DFT results

## Ca2Cl3I (#12)
r2SCAN+rVV10 results
calculated direct gap Eg,dir with spin-orbit coupling included: 4.41 eV

## C6H8AuN3 (#12)
r2SCAN+rVV10 results
calculated direct gap Eg,dir with spin-orbit coupling included: 1.69 eV

## Cl8Rb3Tl3Zn (#166)
r2SCAN+rVV10 results
calculated direct gap Eg,dir with spin-orbit coupling included: 3.87 eV

## Cl8IrK3Sn (#31)
r2SCAN+rVV10 results
calculated direct gap Eg,dir with spin-orbit coupling included: 1.85 eV

## AgI4La (#12)
r2SCAN+rVV10 results
calculated direct gap Eg,dir with spin-orbit coupling included: 1.93 eV

## GaO8Sb2Tl (#65)
DFT (r2SCAN) results
calculated direct gap Eg,dir with spin-orbit coupling included: 1.06 eV

## HgPoRb2 (#225)
r2SCAN+rVV10 results
calculated direct gap Eg,dir with spin-orbit coupling included: 1.44 eV

## BiCl6Cs2In (#14)
r2SCAN+rVV10 results
calculated direct gap Eg,dir with spin-orbit coupling included: 0.70 eV

## Li2AgBiCl6 (R3)
DFT (r2SCAN) results
calculated direct gap Eg,dir with spin-orbit coupling included: 2.71 eV

## CdCl2I2Rb2 (#139)
r2SCAN+rVV10 results
calculated direct gap Eg,dir with spin-orbit coupling included: 2.53 eV

## Rb2SnBr4 (Cmmm)
r2SCAN+rVV10 results
calculated direct gap Eg,dir with spin-orbit coupling included: 3.13 eV

## MoNaO5Sb (#14)
DFT (r2SCAN) results
calculated direct gap Eg,dir with spin-orbit coupling included: 3.70 eV

## BaSe7Sr2Th (#44)
r2SCAN+rVV10 results
calculated direct gap Eg,dir with spin-orbit coupling included: 1.08 eV

## N2Rb2Te (#15)
r2SCAN+rVV10 results
calculated direct gap Eg,dir with spin-orbit coupling included: 1.79 eV

## CaO11P2Ta2 (#15)
DFT (r2SCAN) results
calculated direct gap Eg,dir with spin-orbit coupling included: 3.84 eV

## KPb2RbSb2 (#156)
r2SCAN+rVV10 results
calculated direct gap Eg,dir with spin-orbit coupling included: 0.27 eV